Simulation summary

3C-SiC by r²SCAN+rVV10 → unit cell volume (Z = 4) 82.48 Å³
Sn2P2S6 (Pc) by MS2 → unit-cell volume (Z = 2) 475.2 Å³
PbY₂O₄ (Fd3̄m, no. 227) by DFT (r2SCAN) → unit cell volume 941.9 Å³, number of formula units Z 8
Ta3V8W (R3m) by PET-OMat-S (machine-learned potential) → conventional cell volume (hexagonal axes, 36 atoms) 537.3 Å³
CaTi3N (P4/mmm) by DFT (r2SCAN) → unit cell volume 83.00 Å³, number of formula units Z 1
KAuCdTe₂ (P2/c, no. 13) by mBEEF (remark: doubtful: it relaxed to a cell whose proportions differ from the given one's by over 8%) → unit-cell volume 362.3 Å³, number of formula units Z 2
Ti8Ir2AgAu (I4/mmm) by DFT (r2SCAN) → cell volume V 389.7 Å³, number of atoms in the cell 24
CSi₃O₈ (P3m1, no. 156) by MACE-MPA-0 (machine-learned potential) → conventional cell volume 183.9 Å³, number of atoms in the cell 12
Ba₂MgSbO₆ (Fm3̄m, no. 225) by DFT (PBEsol) → cell volume V (Z = 4) 543.3 Å³
NbV₃Ni₈ (Immm, no. 71) by CHGNet 0.3.0 (machine-learned potential) → unit cell volume 286.8 Å³, number of atoms in the cell 24
Cs₃Cl₂I (P3̄m1, no. 164) by hybrid DFT (HSE06) → volume of the conventional unit cell (Z = 1) 290.4 Å³
Ba₃AgIn₃ (C2/m, no. 12) by DFT (r2SCAN) → unit cell volume 1025 Å³, number of atoms in the cell 28